Computed values

DFT-r2SCAN predicts that AuNi₄Tm [F4̄3m] has an energy above hull (E_hull) of 7 meV atom⁻¹, a D(EF) of 0.85 per eV per atom, a bare electronic specific heat coefficient γ of 12.00 mJ/(mol K²), a density ρ of 12.32 g/cc, a non-4f contribution to the total magnetic moment of 1.32 μB per formula unit and an E_form (SOC) of -0.400 eV atom⁻¹.
DFT-r2SCAN predicts that AlCe₅ [P6/mmm] has an energy above hull (E_hull) of 19 meV atom⁻¹, a crystal binding energy relative to isolated atoms of 4.04 eV atom⁻¹, a D(EF) of 1.82 per eV per atom, a bare electronic specific heat coefficient γ of 25.74 mJ/(mol K²) and a density ρ of 7.72 g/cc.
DFT-r2SCAN predicts that AuYbSb [P6₃mc] has an energy above hull (E_hull) of 21 meV atom⁻¹, a crystal binding energy relative to isolated atoms of 3.57 eV atom⁻¹, a D(EF) of 0.15 per eV per atom, a bare electronic specific heat coefficient γ of 1.02 mJ/(mol K²), a density ρ of 11.3 g/cc and an E_form (SOC) of -0.901 eV atom⁻¹.
DFT-r2SCAN predicts that ZnNi₁₂B₅ [Immm] has an energy above hull (E_hull) of 41 meV atom⁻¹, a crystal binding energy relative to isolated atoms of 5.14 eV atom⁻¹, a D(EF) of 0.43 per eV per atom, a bare electronic specific heat coefficient γ of 18.4 mJ/(mol K²) and a density ρ of 8.33 g/cc.
DFT-r2SCAN gives Cs3Na2YF9 [P-3m1] an energy above hull (E_hull) of 38 meV atom⁻¹, a crystal binding energy relative to isolated atoms of 4.25 eV atom⁻¹, a D(EF) of 0.37 per eV per atom, a bare electronic specific heat coefficient γ of 13.1 mJ/(mol K²) and a density ρ of 4.25 g/cc.
DFT-r2SCAN predicts that RhMg₂LaSr [P4/mmm] has an energy above hull (E_hull) of 74 meV atom⁻¹, a crystal binding energy relative to isolated atoms of 3.25 eV atom⁻¹, a D(EF) of 0.61 per eV per atom, a bare electronic specific heat coefficient γ of 7.25 mJ/(mol K²) and a density ρ of 4.19 g/cc.
DFT-r2SCAN gives Ti₃PdS₆ [R3̄] an energy above hull (E_hull) of 0.0 meV atom⁻¹, a crystal binding energy relative to isolated atoms of 4.97 eV atom⁻¹, a D(EF) of 0.25 per eV per atom, a bare electronic specific heat coefficient γ of 5.8 mJ/(mol K²) and a density ρ of 4.06 g/cc.
DFT-r2SCAN gives Sc5Rh4Ag [P4/mmm] an energy above hull (E_hull) of 0.0 meV atom⁻¹, a crystal binding energy relative to isolated atoms of 5.39 eV atom⁻¹, a D(EF) of 0.38 per eV per atom, a bare electronic specific heat coefficient γ of 9.1 mJ/(mol K²) and a density ρ of 7.17 g/cc.